formula, symmetry, theory, result
rhombohedral Ac1 Co3 F12 Tl2, "R3̄, No. 148", r2SCAN+U, conventional cell volume (hexagonal axes) 823.0 Å³; number of formula units Z 3
rhombohedral Na1 Nd1 O2, "R3̄m, No. 166", SevenNet-l3i5 (machine-learned potential), conventional cell volume (hexagonal axes) 189.4 Å³; number of atoms in the cell 12
tetragonal Ca2 O6 Pt1 Ti1, "I4/m, No. 87", SCAN+rVV10, unit cell volume (20 atoms) 226.9 Å³
monoclinic Ca1 H6 Hf1, "C2/m, No. 12", DFT-LDA, cell volume 118.7 Å³; number of formula units Z 2
tetragonal In1 N5 Sc2 Y2, "I4/mmm, No. 139", PET-OMAD-S (machine-learned potential), cell volume (20 atoms) 255.6 Å³
tetragonal Hf2 Mo1 Pd1, "P4/mmm, No. 123", DFT (PBEsol), unit-cell volume (Z = 1) 70.54 Å³
tetragonal Co1 Ni2 Pt1, "P4/mmm, No. 123", r2SCAN meta-GGA, conventional cell volume 48.04 Å³; number of formula units Z 1
orthorhombic V, "Fddd, No. 70", r2SCAN meta-GGA, cell volume 107.4 Å³; number of atoms in the cell 8
Cu, Fm-3m, DFT (PBEsol), conventional cell volume 45.21 Å³; number of atoms in the cell 4; volume per atom 11.30 Å³
monoclinic Ba1 O6 Sr1 Te2, "Pm, No. 6", SevenNet-l3i5+D3(BJ) (machine-learned potential), volume of the conventional unit cell 175.1 Å³; number of atoms in the cell 10
rhombohedral As1 B1 F7 Rb1, "R3, No. 146", r2SCAN meta-GGA, unit cell volume (hexagonal axes) 492.0 Å³; number of atoms in the cell 30
TaAu5, C2/m, DFT-LDA, cell volume V (Z = 2) 201.4 Å³